formula, symmetry, method, result, observed
La2AuZnSi2, "P-6m2, no. 187", DFT-r2SCAN, E_hull 17 meV/atom; cohesive energy 4.50 eV/atom; DOS(EF) 0.79 per eV per atom; γ_bare 11.16 mJ/(mol K²); density 7.12 g/cm^3; E_form (SOC) -0.832 eV/atom, -
CaCoNiP2, "I-4m2, no. 119", DFT-r2SCAN, E_hull 8 meV/atom; cohesive energy 4.53 eV/atom; DOS(EF) 0.27 per eV per atom; γ_bare 3.15 mJ/(mol K²); density 5.19 g/cm^3, -
Ti6ZnC, "R-3, no. 148", DFT-r2SCAN, E_hull 100 meV/atom; cohesive energy 4.91 eV/atom; DOS(EF) 0.86 per eV per atom; γ_bare 16.24 mJ/(mol K²); density 4.87 g/cm^3, -
Na2Si2O5, P21/c, DFT-r2SCAN, isochoric molar heat capacity at 50 K 20.7 J/(mol K); isochoric molar heat capacity at 100 K 64.8 J/(mol K); isochoric molar heat capacity at 200 K 120.6 J/(mol K); isochoric molar heat capacity at 298 K 153.0 J/(mol K); isochoric molar heat capacity at 600 K 197.1 J/(mol K); isochoric molar heat capacity at 1000 K 213.3 J/(mol K), Na2Si2O5 (phase not stated): heat capacity 157 J/(mol K) (298 K)
VRu3P2, Pmc21, DFT-r2SCAN, E_hull 0.0 meV/atom; cohesive energy 5.72 eV/atom; DOS(EF) 0.26 per eV per atom; γ_bare 3.72 mJ/(mol K²); density 8.79 g/cm^3, -
K3Cu3P2, "R-3m, no. 166", PET-OMAD-S (machine-learned potential), S_298.15 309.92 J/(mol K), -
Sr3Ca3As4P2, "P-62m, no. 189", r²SCAN+rVV10, isochoric molar heat capacity at 50 K 91 J/(mol K); isochoric molar heat capacity at 100 K 198 J/(mol K); isochoric molar heat capacity at 200 K 266 J/(mol K); isochoric molar heat capacity at 298 K 283 J/(mol K); isochoric molar heat capacity at 600 K 295 J/(mol K); isochoric molar heat capacity at 1000 K 298 J/(mol K), -
Cr3CoN, Cmcm, DFT-r2SCAN, E_hull 238 meV/atom; cohesive energy 4.10 eV/atom; DOS(EF) 0.68 per eV per atom; γ_bare 8.00 mJ/(mol K²); density 6.89 g/cm^3, -